First-principles data

Q: What does r2SCAN + SOC give for rhombohedral CuSe<sub>3</sub>I in No. 166?
A: The spin splitting ΔE<sub>VB</sub> is 0.00 meV, the coefficient α of the SOC-induced valence-band spin splitting is 0.00 eV Å, the CB spin splitting is 0.00 meV and the spin-splitting strength α in the conduction band is 0.00 eV Å.

Q: What does r2SCAN + SOC give for K5TaO4Cl2 in Amm2?
A: The spin splitting ΔE<sub>VB</sub> is 0.00 meV and the CB spin splitting is 0.00 meV.

Task: estimate the r2SCAN + SOC result for CuInSiS4 in I-4.
Answer: spin splitting ΔE<sub>VB</sub> 6 meV, coefficient α of the SOC-induced valence-band spin splitting 0.17 eV Å and CB spin splitting 0.00 meV

Task: estimate the r2SCAN + SOC result for triclinic C<sub>17</sub>H<sub>14</sub>N<sub>2</sub>O<sub>4</sub> in No. 2.
Answer: spin splitting ΔE<sub>VB</sub> 0.00 meV, coefficient α of the SOC-induced valence-band spin splitting 0.00 eV Å, CB spin splitting 0.00 meV and spin-splitting strength α in the conduction band 0.00 eV Å